Gd3Se2F4 (I4/mmm) / DFT-PBEsol / bulk modulus: 87 GPa
Ni₃Au₂AgSn₂ (Amm2) / PET-OMat-S (machine-learned potential) / bulk modulus: 109 GPa